Simulation summary

| Formula | Functional | Remark | Gravimetric density [g/cm^3] | Young's modulus [GPa] | Average CN | Average distance between bonded atoms [angstrom] | ΔE_form [eV/atom] |
|---|---|---|---|---|---|---|---|
| amorphous In18Ge10Se72 | r2SCAN+rVV10 | a learned potential made the glass | 4.830 | 21.193 | 2.907 | 2.544 | -0.288 |